Simulation summary

With PBEsol, harmonic, we obtain for VHfH₃ [P4/nmm] (element: H) a ratio of upper to lower edge frequency of the lowest phonon band gap (PBEsol, 1 if no gap) of 3.62, a PBEsol zero-point energy of 152.7 meV/atom, a PBEsol vibrational entropy S_vib at 298 K of 67.5 J/(mol K), an average H vibrational frequency (PBEsol) of 1249 cm^-1, a mean force constant of H (PBEsol) of 93 N/m and a single-axis r.m.s. vibration amplitude of hydrogen at 0 K calculated with the PBEsol functional of 0.1183 Å.
With PBEsol, harmonic, we obtain for BaLi₂Na₂Te₃ [P4mm] (element: Ba) a ratio of upper to lower edge frequency of the lowest phonon band gap (PBEsol, 1 if no gap) of 1.03, a PBEsol zero-point energy of 27.6 meV/atom, a PBEsol vibrational entropy S_vib at 298 K of 322.4 J/(mol K), an average Ba vibrational frequency (PBEsol) of 52 cm^-1, a mean force constant of Ba (PBEsol) of 26 N/m and a single-axis r.m.s. vibration amplitude of barium at 0 K calculated with the PBEsol functional of 0.0518 Å.
With PBEsol, harmonic, we obtain for ZnHgCs₂F₆ [Fm3̄m] a ratio of upper to lower edge frequency of the lowest phonon band gap (PBEsol, 1 if no gap) of 1.06, a PBEsol zero-point energy of 30.6 meV/atom and a PBEsol vibrational entropy S_vib at 298 K of 359 J/(mol K).
With PBEsol, harmonic, we obtain for InNaS₂ [I4̄2d] a ratio of upper to lower edge frequency of the lowest phonon band gap (PBEsol, 1 if no gap) of 1.23, a PBEsol zero-point energy of 33.1 meV/atom, a PBEsol vibrational entropy S_vib at 298 K of 141.2 J/(mol K) and a harmonic lattice specific heat at 298 K computed with the PBEsol functional of 92.4 J/(mol K).
Calculations on alpha-LiBO₂ with PBEsol, harmonic yield a ratio of upper to lower edge frequency of the lowest phonon band gap (PBEsol, 1 if no gap) of 1.07, a PBEsol zero-point energy of 108.4 meV/atom, a PBEsol vibrational entropy S_vib at 298 K of 52.4 J/(mol K) and a harmonic lattice specific heat at 298 K computed with the PBEsol functional of 58.8 J/(mol K). Measurements on it find a standard entropy of 51.7 J/(mol K) (monoclinic, 298 K) and a heat capacity of 60.37 J/(mol K) (298.15 K).
Calculations on AgYSe₂ [P3̄m1] (element: Ag) with PBEsol, harmonic yield a ratio of upper to lower edge frequency of the lowest phonon band gap (PBEsol, 1 if no gap) of 1, a PBEsol zero-point energy of 21.8 meV/atom, a PBEsol vibrational entropy S_vib at 298 K of 168.4 J/(mol K), a harmonic lattice specific heat at 298 K computed with the PBEsol functional of 96.8 J/(mol K), an average Ag vibrational frequency (PBEsol) of 63 cm^-1 and a single-axis r.m.s. vibration amplitude of silver at 298 K calculated with the PBEsol functional of 0.152 Å.
Calculations on SrHgSbH [P-3m1] (element: Sr) with PBEsol, harmonic yield a ratio of upper to lower edge frequency of the lowest phonon band gap (PBEsol, 1 if no gap) of 1.15, a PBEsol zero-point energy of 49.6 meV/atom, a PBEsol vibrational entropy S_vib at 298 K of 153.2 J/(mol K), an average Sr vibrational frequency (PBEsol) of 90 cm^-1, a mean force constant of Sr (PBEsol) of 46 N/m and a single-axis r.m.s. vibration amplitude of strontium at 0 K calculated with the PBEsol functional of 0.0504 Å.
Calculations on RbLuF4 [R-3m] with PBEsol, harmonic yield a ratio of upper to lower edge frequency of the lowest phonon band gap (PBEsol, 1 if no gap) of 1, a PBEsol zero-point energy of 39.2 meV/atom and a PBEsol vibrational entropy S_vib at 298 K of 187.8 J/(mol K).
Calculations on TaBaO₃ [Pm3̄m] (element: O) with PBEsol, harmonic yield a ratio of upper to lower edge frequency of the lowest phonon band gap (PBEsol, 1 if no gap) of 1.26, a PBEsol zero-point energy of 56.8 meV/atom, a PBEsol vibrational entropy S_vib at 298 K of 115.5 J/(mol K), a harmonic lattice specific heat at 298 K computed with the PBEsol functional of 101.5 J/(mol K), an average O vibrational frequency (PBEsol) of 414 cm^-1 and a single-axis r.m.s. vibration amplitude of oxygen at 298 K calculated with the PBEsol functional of 0.074 Å.
With PBEsol, harmonic, we obtain for CuSmO₃ [R3̄c] a ratio of upper to lower edge frequency of the lowest phonon band gap (PBEsol, 1 if no gap) of 1.02, a PBEsol zero-point energy of 56.0 meV/atom and a PBEsol vibrational entropy S_vib at 298 K of 114.5 J/(mol K).
Calculations on AuAgLi₂O₄ [P4₂/mnm] (element: Li) with PBEsol, harmonic yield a ratio of upper to lower edge frequency of the lowest phonon band gap (PBEsol, 1 if no gap) of 1, a PBEsol zero-point energy of 70.3 meV/atom, a PBEsol vibrational entropy S_vib at 298 K of 147.2 J/(mol K), a harmonic lattice specific heat at 298 K computed with the PBEsol functional of 148.0 J/(mol K), an average Li vibrational frequency (PBEsol) of 441 cm^-1 and a single-axis r.m.s. vibration amplitude of lithium at 298 K calculated with the PBEsol functional of 0.110 Å.
Calculations on CaBN [Cmcm] with PBEsol, harmonic yield a ratio of upper to lower edge frequency of the lowest phonon band gap (PBEsol, 1 if no gap) of 2, a PBEsol zero-point energy of 81.2 meV/atom and a PBEsol vibrational entropy S_vib at 298 K of 47.7 J/(mol K).
With PBEsol, harmonic, we obtain for GeP₃ [R3̄m] a ratio of upper to lower edge frequency of the lowest phonon band gap (PBEsol, 1 if no gap) of 1.31, a PBEsol zero-point energy of 44.6 meV/atom and a PBEsol vibrational entropy S_vib at 298 K of 103.6 J/(mol K).
With PBEsol, harmonic, we obtain for Bi₂AuLu₃Tm₃ [P6̄2m] a ratio of upper to lower edge frequency of the lowest phonon band gap (PBEsol, 1 if no gap) of 1, a PBEsol zero-point energy of 15.1 meV/atom and a PBEsol vibrational entropy S_vib at 298 K of 452.7 J/(mol K).
With PBEsol, harmonic, we obtain for Bi₂AgKS₄ [C2/m] (element: Ag) a ratio of upper to lower edge frequency of the lowest phonon band gap (PBEsol, 1 if no gap) of 1, a PBEsol zero-point energy of 24.7 meV/atom, a PBEsol vibrational entropy S_vib at 298 K of 332.0 J/(mol K), an average Ag vibrational frequency (PBEsol) of 49 cm^-1, a mean force constant of Ag (PBEsol) of 20 N/m and a single-axis r.m.s. vibration amplitude of silver at 0 K calculated with the PBEsol functional of 0.0661 Å.
With PBEsol, harmonic, we obtain for AgPd₃Sr₂ [P6₃/mmc] a ratio of upper to lower edge frequency of the lowest phonon band gap (PBEsol, 1 if no gap) of 1, a PBEsol zero-point energy of 20.8 meV/atom and a PBEsol vibrational entropy S_vib at 298 K of 253.2 J/(mol K).
With PBEsol, harmonic, we obtain for GeO₂ [P3̄1m] a ratio of upper to lower edge frequency of the lowest phonon band gap (PBEsol, 1 if no gap) of 1, a PBEsol zero-point energy of 79.6 meV/atom, a PBEsol vibrational entropy S_vib at 298 K of 42.3 J/(mol K) and a harmonic lattice specific heat at 298 K computed with the PBEsol functional of 52.2 J/(mol K). In experiments on GeO2 (hexagonal, P3121), the heat capacity is 52.1 J/(mol K). In experiments on GeO2 (tetragonal, P42/mnm), the standard entropy is 39.71 J/(mol K) (298 K).
Calculations on Al₅NiSc [P4/mmm] with PBEsol, harmonic yield a ratio of upper to lower edge frequency of the lowest phonon band gap (PBEsol, 1 if no gap) of 1, a PBEsol zero-point energy of 45.9 meV/atom and a PBEsol vibrational entropy S_vib at 298 K of 165.2 J/(mol K).
With PBEsol, harmonic, we obtain for PdCs₂I₆ [Fm3̄m] (element: Cs) a ratio of upper to lower edge frequency of the lowest phonon band gap (PBEsol, 1 if no gap) of 1.18, a PBEsol zero-point energy of 13.7 meV/atom, a PBEsol vibrational entropy S_vib at 298 K of 502.2 J/(mol K), a harmonic lattice specific heat at 298 K computed with the PBEsol functional of 221.4 J/(mol K), an average Cs vibrational frequency (PBEsol) of 48 cm^-1 and a single-axis r.m.s. vibration amplitude of cesium at 298 K calculated with the PBEsol functional of 0.192 Å.
With PBEsol, harmonic, we obtain for UAsN [P4/nmm] a ratio of upper to lower edge frequency of the lowest phonon band gap (PBEsol, 1 if no gap) of 1.68, a PBEsol zero-point energy of 41.8 meV/atom, a PBEsol vibrational entropy S_vib at 298 K of 88.2 J/(mol K) and a harmonic lattice specific heat at 298 K computed with the PBEsol functional of 66.3 J/(mol K).
With PBEsol, harmonic, we obtain for Be₂LiAs₂ [P3̄m1] a ratio of upper to lower edge frequency of the lowest phonon band gap (PBEsol, 1 if no gap) of 1.31, a PBEsol zero-point energy of 51.9 meV/atom and a PBEsol vibrational entropy S_vib at 298 K of 124.0 J/(mol K).
With PBEsol, harmonic, we obtain for Au₄Pd [I4/m] (element: Au) a ratio of upper to lower edge frequency of the lowest phonon band gap (PBEsol, 1 if no gap) of 1, a PBEsol zero-point energy of 19.6 meV/atom, a PBEsol vibrational entropy S_vib at 298 K of 220.0 J/(mol K), an average Au vibrational frequency (PBEsol) of 99 cm^-1, a mean force constant of Au (PBEsol) of 129 N/m and a single-axis r.m.s. vibration amplitude of gold at 0 K calculated with the PBEsol functional of 0.032 Å.
Calculations on RbK3S2 [P-4m2] (element: K) with PBEsol, harmonic yield a ratio of upper to lower edge frequency of the lowest phonon band gap (PBEsol, 1 if no gap) of 1, a PBEsol zero-point energy of 21.8 meV/atom, a PBEsol vibrational entropy S_vib at 298 K of 250.2 J/(mol K), an average K vibrational frequency (PBEsol) of 107 cm^-1, a mean force constant of K (PBEsol) of 29 N/m and a single-axis r.m.s. vibration amplitude of potassium at 0 K calculated with the PBEsol functional of 0.0675 Å.
Calculations on dolomite-type BaTiB₂O₆ with PBEsol, harmonic yield a ratio of upper to lower edge frequency of the lowest phonon band gap (PBEsol, 1 if no gap) of 1.16, a PBEsol zero-point energy of 92.0 meV/atom and a PBEsol vibrational entropy S_vib at 298 K of 184 J/(mol K).
Calculations on SrAu2Al2 [I4/mmm] (element: Au) with PBEsol, harmonic yield a ratio of upper to lower edge frequency of the lowest phonon band gap (PBEsol, 1 if no gap) of 1.85, a PBEsol zero-point energy of 27.9 meV/atom, a PBEsol vibrational entropy S_vib at 298 K of 192.0 J/(mol K), an average Au vibrational frequency (PBEsol) of 82 cm^-1, a mean force constant of Au (PBEsol) of 102 N/m and a single-axis r.m.s. vibration amplitude of gold at 0 K calculated with the PBEsol functional of 0.0357 Å.
Calculations on antifluorite Mg₂Si with PBEsol, harmonic yield a ratio of upper to lower edge frequency of the lowest phonon band gap (PBEsol, 1 if no gap) of 1, a PBEsol zero-point energy of 41.7 meV/atom and a PBEsol vibrational entropy S_vib at 298 K of 77.1 J/(mol K). In experiments on Mg2Si (Fm-3m), the standard entropy is 82 J/(mol K) (cubic, 298 K).
With PBEsol, harmonic, we obtain for Y₅Ca₃As₄ [R3̄m] (element: Ca) a ratio of upper to lower edge frequency of the lowest phonon band gap (PBEsol, 1 if no gap) of 1, a PBEsol zero-point energy of 26.2 meV/atom, a PBEsol vibrational entropy S_vib at 298 K of 443 J/(mol K), an average Ca vibrational frequency (PBEsol) of 106 cm^-1 and a mean force constant of Ca (PBEsol) of 28 N/m.
Calculations on SnRuZr [P6̄2m] (element: Sn) with PBEsol, harmonic yield a ratio of upper to lower edge frequency of the lowest phonon band gap (PBEsol, 1 if no gap) of 1, a PBEsol zero-point energy of 28.2 meV/atom, a PBEsol vibrational entropy S_vib at 298 K of 105.0 J/(mol K), an average Sn vibrational frequency (PBEsol) of 151 cm^-1, a mean force constant of Sn (PBEsol) of 178 N/m and a single-axis r.m.s. vibration amplitude of tin at 0 K calculated with the PBEsol functional of 0.0336 Å.
Calculations on Ba₃O₂Te [Immm] with PBEsol, harmonic yield a ratio of upper to lower edge frequency of the lowest phonon band gap (PBEsol, 1 if no gap) of 1, a PBEsol zero-point energy of 26.2 meV/atom, a PBEsol vibrational entropy S_vib at 298 K of 244.2 J/(mol K) and a harmonic lattice specific heat at 298 K computed with the PBEsol functional of 142.2 J/(mol K).
Calculations on Ir3In2S2 [R-3m] with PBEsol, harmonic yield a ratio of upper to lower edge frequency of the lowest phonon band gap (PBEsol, 1 if no gap) of 1.46, a PBEsol zero-point energy of 31.9 meV/atom, a PBEsol vibrational entropy S_vib at 298 K of 257.6 J/(mol K) and a harmonic lattice specific heat at 298 K computed with the PBEsol functional of 161.7 J/(mol K).
With PBEsol, harmonic, we obtain for PtGeSe [Pca21] (element: Ge) a ratio of upper to lower edge frequency of the lowest phonon band gap (PBEsol, 1 if no gap) of 1.08, a PBEsol zero-point energy of 32.9 meV/atom, a PBEsol vibrational entropy S_vib at 298 K of 94.8 J/(mol K), an average Ge vibrational frequency (PBEsol) of 203 cm^-1, a mean force constant of Ge (PBEsol) of 191 N/m and a single-axis r.m.s. vibration amplitude of germanium at 0 K calculated with the PBEsol functional of 0.0366 Å.
With PBEsol, harmonic, we obtain for Ta₂NaRbO₆ [Pmm2] (element: Na) a ratio of upper to lower edge frequency of the lowest phonon band gap (PBEsol, 1 if no gap) of 1.04, a PBEsol zero-point energy of 56.3 meV/atom, a PBEsol vibrational entropy S_vib at 298 K of 239 J/(mol K), a harmonic lattice specific heat at 298 K computed with the PBEsol functional of 204 J/(mol K), an average Na vibrational frequency (PBEsol) of 108 cm^-1 and a single-axis r.m.s. vibration amplitude of sodium at 298 K calculated with the PBEsol functional of 0.188 Å.